Simulation summary

r2SCAN with hybrid band edges predicts that a film of amorphous Hf₀.₉Be₀.₁O₁.₉ on monolayer MoSe₂ (remark: a learned potential made the glass; this method failed its lab check) has a conduction band offset (CBO, Hf₀.₉Be₀.₁O₁.₉ minus MoSe₂) of 1.829 eV and a valence band offset (VBO, barrier for holes from MoSe₂ into Hf₀.₉Be₀.₁O₁.₉) of 2.462 eV.
a learned potential gives amorphous Si68Al32 oxynitride with 32% N a ρ of 2.694 g/cc, an atomic density of 80.526 atoms/nm³ and an average cation coordination number of 4.072.
DFT-r2SCAN gives intermetallic Ti₄WPd₃ (P4/mmm) a Néel temperature TN of 149 K, a magnetic transition temperature (MFA) of 262 K, a Curie–Weiss θ of 201 K and an energy width of the spin-wave spectrum of 305 meV.
r2SCAN+rVV10 predicts that MoO2F2 (Pmc21) has an EFG tensor eigenvalue Vzz for Mo of 7.41 ×10²¹ V/m², a (Vxx − Vyy)/Vzz at the Mo site of 0.88, a magnitude of the Mo quadrupole coupling constant of 3.94 MHz, a highest nuclear quadrupole resonance frequency of molybdenum of 1.06 MHz, an EFG tensor eigenvalue Vzz for F of 9.02 ×10²¹ V/m² and a (Vxx − Vyy)/Vzz at the F site of 0.01.
PET-MAD-S 1.6 (machine-learned potential) predicts that 2H delafossite CuAlO₂ (sheared by +2.25% between the [11̄00] and [0001] axes) has a strain-induced change in total energy of 0.793 meV per atom and a τ_shear of 1.115 GPa.
DFT-r2SCAN gives Ba₂RuBO₆ (Fm3̄m) (remark: not the ground state) a formation enthalpy of -1.78 eV atom⁻¹.
OFR2 gives tetragonal USi₂ a spin moment at the U site of 1.76 Bohr magnetons.
DFT-r2SCAN gives Sr2ScGaO5 (Ima2) a largest thickness-shear coupling k² of 3.2 %, a thin-film piezo coefficient e31f (max.) of 1.00 C/m2 and an energy-harvesting figure of merit FOM_max of 5.4 GPa.
DFT-r2SCAN predicts that Na₃HI₂ (Cmcm) has a magnetic moment per atom of 0.00 μB/atom.
DFT-r2SCAN predicts that Ag2PbZrF8 (Pmmm) has a formation enthalpy of -2.68 eV atom⁻¹.
DFT-r2SCAN predicts that Y₄SiSe₃ (Cmmm) has an ε′(633 nm) of 4.1 and an ε2 at 633 nm of 5.7.
DFT-r2SCAN gives Tl₄CdV₅O₁₅Cl (P4) a largest thickness-shear coupling k² of 5.4 %, a thin-film piezo coefficient e31f (max.) of 0.33 C/m2 and an energy-harvesting figure of merit FOM_max of 0.97 GPa.
r2SCAN with spin–orbit coupling gives Ca4Bi2O (I4/mmm) (remark: The undoped crystal's own electrons and holes change the coefficient by 10 μV/K or more up to 10¹⁸ per cm³ at 900 K, and the second set's often at heavier doping and lower temperature too. Those values hang on the gap, and on giving electrons and holes the same relaxation time. r2SCAN usually makes a gap too narrow. HSE06 gives these bands a gap of 0.87 eV) a thermoelectric power of the undoped crystal parallel to the a axis at 300 K of -161 μV/K, a thermoelectric power of the undoped crystal parallel to the a axis at 600 K of -69 μV/K, a thermoelectric power of the undoped crystal parallel to the a axis at 900 K of -40 μV/K, an intrinsic Scc(300 K) of 566 μV/K, an intrinsic Scc(600 K) of 355 μV/K and an intrinsic Scc(900 K) of 267 μV/K.
DFT-r2SCAN gives Dy₂Se₃ (dysprosium selenide) (Pnma) an electron Fröhlich parameter αe of 0.959, a polaron binding energy for electrons of 24 meV, a polaron effective mass m*p (electron) of 0.50 m0, a hole Fröhlich parameter αh of 1.12, a h⁺ polaron binding energy of 28 meV and a polaronic hole mass of 0.62 m0.
DFT-PBEsol predicts that CsSnGaF6 (P1) (-3.6% uniaxial strain along [001], other dimensions held) has a lowest q = 0 optical phonon frequency ν_opt (minus sign if imaginary) of 43.48 cm⁻¹.
r2SCAN with spin–orbit coupling gives electrons in PbC4NH5S2 (P-1) a (S²σ/τ)_max at T = 300 K of 12 ×10¹⁰ W/(m K² s), a (S²σ/τ)_max at T = 600 K of 18 ×10¹⁰ W/(m K² s) and a (S²σ/τ)_max at T = 900 K of 17 ×10¹⁰ W/(m K² s).
DFT-r2SCAN gives intermetallic WGa (Cmce) a mass density of 12.30 g/cc, a formation energy ΔEcp relative to the most competing phases of 85 meV per atom, a cohesive energy of 5.37 eV atom⁻¹ and a DOS at EF of 0.29 per eV per atom.
DFT-r2SCAN gives penroseite (NiSe₂) a magnetic moment per atom of 0.00 μB/atom.
DFT-r2SCAN gives a (112̄0)-oriented slab of RbRuF₆ (rubidium ruthenium fluoride) (about 8 Å thick, with bromine in place of the outermost fluorine) an ionisation energy of 7.23 eV.
DFT-r2SCAN gives NiCd (P4/mmm) a mass density of 9.70 g/cc, a formation energy ΔEcp relative to the most competing phases of 98 meV per atom, a cohesive energy of 2.78 eV atom⁻¹ and a DOS at EF of 0.36 per eV per atom.
r2SCAN with HSE06 band edges gives N on Se's site in Mg2SeS (R-3m) (in the growth that favours it most) (remark: further charges may be stable) a formation energy with the Fermi level at midgap of 0.92 eV.
r2SCAN+U predicts that CaMo₂O₂(PO₄)₂ (C2/c) has a stiffness matrix element C46 of -8.4 GPa.
DFT-r2SCAN gives FeBON (P4/nmm) an ε′(633 nm) of 1.3 and an ε2 at 633 nm of 7.2.
DFT-r2SCAN predicts that chernovite (YAsO₄) (temperature: 300) has a κL along the highest-κ direction at 300 K (r2SCAN, BTE) of 17.84 W m-1 K-1, a mean κ_lat at 300 K with no phonon–isotope scattering (r2SCAN phonon BTE) of 13.33 W m-1 K-1, a 4ph scattering rate Γ_4ph normalised by the total rate for heat-carrying modes at 300 K (BTE with r2SCAN force constants) of 6.1 %, a Λ50 at 300 K (phonon BTE, r2SCAN) of 36.6 nm, a BTE-calculated LTC along the a axis at 300 K using r2SCAN of 11.05 W m-1 K-1 and a lattice thermal conductivity along the b axis at 300 K (BTE, r2SCAN) of 11.05 W m-1 K-1.